First-principles data

We ran PET-MAD-S 1.6 (machine-learned potential) on Zr2TiN (zirconium titanium nitride) in P6_3/mmc, no. 194 and found that its volume of the unit cell (8 atoms) is 136.1 Å³ and its volume per atom is 17.01 Å³.

We ran r2SCAN+rVV10 on Cd3Li2GeTe3SeS2 in P1, no. 1 and found that its volume of the unit cell is 318.7 Å³, its number of formula units Z is 1 and its volume per atom is 26.56 Å³.

We ran optPBE-vdW on Al2MgGeO6 in R3, no. 146 and found that its volume of the unit cell (hexagonal axes) is 280.7 Å³ and its number of formula units Z is 3.

When HfNiBe intermetallic in P-62m, no. 189 is calculated with r2SCAN, the volume of the unit cell is 117.7 Å³ and the number of formula units Z is 3.

When orthorhombic WMnPb2O6 in Pnma, no. 62 is calculated with r2SCAN+U, the volume of the unit cell (Z = 4) is 551.6 Å³.

When NbP2Se7 in Pmc21 is calculated with r2SCAN+rVV10, the volume of the unit cell is 1051 Å³ and the number of atoms in the cell is 40.

We ran SevenNet-0 (machine-learned potential) on Ru2PtNiSi4 (ruthenium platinum nickel silicide) in Pm, no. 6 and found that its volume of the unit cell is 110.2 Å³ and its number of atoms in the cell is 8.

We ran PBEsol on Lu2Te3 (lutetium telluride) in P2_1/m, no. 11 and found that its volume of the unit cell is 319.4 Å³ and its number of atoms in the cell is 10.

When Sc3I7Br in P3m1, no. 156 is calculated with r2SCAN+rVV10, the volume of the unit cell is 388.5 Å³, the number of atoms in the cell is 11 and the volume per atom is 35.32 Å³.

When MnNiF6 (manganese nickel fluoride) in R-3, no. 148 is calculated with PBEsol, the volume of the unit cell (hexagonal axes, 24 atoms) is 276.8 Å³.

When Sc2S3O11 in P-1, no. 2 is calculated with r2SCAN, the volume of the unit cell is 451.5 Å³ and the number of atoms in the cell is 32.

We ran LDA on NaBi2 intermetallic in Fd-3m, no. 227 and found that its volume of the unit cell (Z = 8) is 791.6 Å³.

We ran optPBE-vdW on TaWMo2 intermetallic in Cmmm, no. 65 and found that its volume of the unit cell (8 atoms) is 132.4 Å³.

When Al8OsW11O48 (aluminum osmium tungsten oxide) in P1, no. 1 is calculated with r2SCAN0, the volume of the unit cell is 1024 Å³ and the number of formula units Z is 1.

When ZrNb2Si2 in P4/mbm is calculated with r2SCAN, the volume of the unit cell (10 atoms) is 166.7 Å³.

When Mg2ZrO4 (magnesium zirconium oxide) in Imma, no. 74 is calculated with r2SCAN, the volume of the unit cell (Z = 4) is 331.3 Å³.

When NaLiAl2S4 (sodium lithium aluminum sulfide) in P3m1, no. 156 is calculated with PET-MAD-S 1.6 (machine-learned potential), the volume of the unit cell (8 atoms) is 172.1 Å³ and the volume per atom is 21.51 Å³.

We ran revPBE+D3 on halite (NaCl) and found that its volume of the unit cell (Z = 4) is 174.2 Å³.

We ran r2SCAN on Ag3VO4 in Pmn21 and found that its volume of the unit cell (Z = 2) is 239.7 Å³.

We ran vdW-DF-cx on PtOSe in P3m1, no. 156 and found that its volume of the unit cell is 44.71 Å³ and its number of atoms in the cell is 3.

We ran r2SCAN on GdAlO3 (gadolinium aluminum oxide) in R-3c, no. 167 and found that its volume of the unit cell (hexagonal axes) is 308.7 Å³ and its number of formula units Z is 6.

We ran r2SCAN on SnZnCu2Se2S2 in Fmm2, no. 42 and found that its volume of the unit cell is 684.5 Å³ and its number of formula units Z is 4.

When Mg2SrAs2O8 in R-3, no. 148 is calculated with r2SCAN, the volume of the unit cell (hexagonal axes) is 472.8 Å³, the number of atoms in the cell is 39 and the volume per atom is 12.12 Å³.

We ran r2SCAN on Hf3Ni2Si4 (hafnium nickel silicide) in C2/m, no. 12 and found that its volume of the unit cell is 267.8 Å³ and its number of atoms in the cell is 18.